Computed values

compound  symmetry  functional  formation enthalpy [eV atom⁻¹]
Ni4InSb  F-43m  r2SCAN  0.06
C16H17NO5S  P-1  r2SCAN+rVV10  -0.22